compound & space group & functional & result \\
\hline
Sr2MgB2O6 & C2/m & DFT-r2SCAN & cell volume V (22 atoms) 248.8 Å³ \\
CdSrS2O8 & R-3 & DFT-PBEsol & cell volume V (hexagonal axes) 448.7 Å³; number of atoms in the cell 36 \\